Calculated properties

the cesium lithium bismuth chloride Cs2LiBiCl6 (space group #225) was studied in DFT-r2SCAN, where its unit-cell volume equals 1188 Å³ and its number of atoms in the cell equals 40.

Within r2SCAN+rVV10, Cu2MgSiTe3Se (space group Cm) is found to have a unit-cell volume of 414.1 Å³ and a number of formula units Z of 2.

Within DFT-PBEsol, Zr4Cu6AlGa (space group Fmm2) is found to have a unit-cell volume of 731.7 Å³, a number of atoms in the cell of 48 and a volume per atom of 15.24 Å³.

the lanthanum silicide La3Si4 (space group #71) was studied in DFT-r2SCAN, where its unit-cell volume equals 335.9 Å³ and its number of atoms in the cell equals 14.

the sodium gold arsenide Na5AuAs2 (space group #166) was studied in DFT-r2SCAN, where its unit-cell volume (hexagonal axes, 24 atoms) equals 558.0 Å³.

Within DFT-HSE06, Ti2MnPt2CoAl2 (space group P-4m2) (remark: doubtful) is found to have a unit-cell volume of 110.3 Å³ and a number of formula units Z of 1.

the lithium titanium oxide Li4TiO4 (space group #63) was studied in DFT-PBEsol, where its unit-cell volume equals 355.6 Å³ and its number of atoms in the cell equals 36.

Within DFT-PBE, Mn (space group #225) is found to have a unit-cell volume of 42.71 Å³ and a number of atoms in the cell of 4.